Computed values

r²SCAN predicts that Zr2ZnAl3 (R-3m) has a cell volume V (hexagonal axes) of 311.0 Å³, a number of formula units Z of 3 and a volume per atom of 17.28 Å³.